Computed values

Within PBEsol, In$_2$Al$_3$AsP$_4$ [R3m] is found to have an average electron effective mass of 0.35 mₑ.
Within r2SCAN, AuAs$_3$ [Pmm2] is found to have an Au-5d N(E$_F$) per eV per Au atom of 0.14, an As-4s N(E$_F$) per eV per As atom of 0.032 and an As-4p N(E$_F$) per eV per As atom of 0.30.